DFT results

| Compound | Symmetry | Method | Result |
|---|---|---|---|
| InPbSb | P63mc, hexagonal | PBEsol | unit cell volume (6 atoms) 182.8 Å³ |
| IrS2 | P-3m1, trigonal | LDA | cell volume V 48.73 Å³; number of formula units Z 1; volume per atom 16.24 Å³ |
| TiSiC2 | P3m1 | PET-OMAD-S (machine-learned potential) | unit cell volume 46.38 Å³; number of atoms in the cell 4 |
| rock-salt ZrN | Fm-3m | r2SCAN | unit cell volume (Z = 4) 96.57 Å³ |
| TaZrSi | Fmmm | r2SCAN | cell volume (Z = 8) 417.4 Å³ |
| Ca2Mg4PBi3 | Cm, monoclinic | PET-MAD-S 1.6+D3(BJ) (machine-learned potential) | conventional cell volume 545.7 Å³; number of atoms in the cell 20 |
| SnGe2SiS5 | Cm, monoclinic | PET-OMat-S (machine-learned potential) | unit cell volume (18 atoms) 405.9 Å³; volume per atom 22.55 Å³ |
| K3HBrCl | P21/m, monoclinic | r²SCAN+rVV10 | unit cell volume (12 atoms) 352.3 Å³ |
| HfO2 | I4/m, tetragonal | r2SCAN | volume of the unit cell 379.9 Å³; number of formula units Z 8 |
| In2Sn | Fm-3m, cubic | LDA | volume of the conventional unit cell 344.6 Å³; number of formula units Z 4 |
| PbZnS2 | P-6m2 | rev-vdW-DF2 | volume of the conventional unit cell (8 atoms) 221.6 Å³ |
| monoclinic Nb12WO33 | - | r2SCAN | cell volume V (92 atoms) 1277 Å³ |
| CaLaAlSn | Amm2 | PET-MAD-S 1.6 (machine-learned potential) | unit-cell volume (Z = 2) 239.2 Å³; volume per atom 29.90 Å³ |
| SiWO5 | Amm2, orthorhombic | PBEsol | unit-cell volume (14 atoms) 159.6 Å³; volume per atom 11.40 Å³ |
| Zn4Sn2SiGeN8 | P1, triclinic | r2SCAN | cell volume 193.8 Å³; number of formula units Z 1 |
| HfZr3S6Se2 | R-3m, rhombohedral | HSE06 | unit cell volume (hexagonal axes) 870.6 Å³; number of formula units Z 3 |
| Sn3Ge | P3m1 | PET-OMat-S (machine-learned potential) | unit-cell volume 133.8 Å³; number of formula units Z 1 |
| cubic BaZrO3 | Pm-3m | PBE | conventional cell volume (Z = 1) 76.01 Å³ |
| Zr6FeAl2 | P-62m, hexagonal | r²SCAN+rVV10 | cell volume V 181.0 Å³; number of formula units Z 1 |
| Rb2MgMnCl6 | R-3m, rhombohedral | r²SCAN+U+rVV10 | conventional cell volume (hexagonal axes) 1536 Å³; number of formula units Z 6; volume per atom 25.60 Å³ |
| YP2O6F | Imma, orthorhombic | r2SCAN | unit cell volume 624.0 Å³; number of formula units Z 4; volume per atom 15.60 Å³ |
| TaRu3 | R-3m, rhombohedral | PBEsol | unit-cell volume (hexagonal axes) 515.4 Å³; number of atoms in the cell 36 |
| TaNbO5 | Cm, monoclinic | HSE06 | unit cell volume 249.7 Å³; number of atoms in the cell 14; volume per atom 17.84 Å³ |
| Na2Ca2(SO4)3 | I213, cubic | PBEsol | volume of the conventional unit cell (76 atoms) 1013 Å³; volume per atom 13.33 Å³ |
| Sc8ThGe2S8 | Cmcm | r2SCAN | unit cell volume 1474 Å³; number of formula units Z 4 |
| Na2Pb3I8 | C2/m, monoclinic | r²SCAN+rVV10 | unit cell volume 1064 Å³; number of atoms in the cell 26; volume per atom 40.93 Å³ |
| SnGe | P63mc | LDA | unit-cell volume 111.0 Å³; number of formula units Z 2; volume per atom 27.75 Å³ |
| Pu2Cl8F | P-1 | r²SCAN+rVV10 | unit cell volume 275.4 Å³; number of atoms in the cell 11 |
| Y3Pd2 | P4/mbm, tetragonal | r2SCAN | conventional cell volume (Z = 2) 241.0 Å³ |
| CaPt2AlSi | P4/nmm, tetragonal | r2SCAN | conventional cell volume (10 atoms) 179.1 Å³; volume per atom 17.91 Å³ |
| Fe2PtPdNi8 | P2/m, monoclinic | EAM (force field) | cell volume V 137.9 Å³; number of atoms in the cell 12 |
| cubic FeSe2 | - | r²SCAN+rVV10 | cell volume (12 atoms) 190.0 Å³ |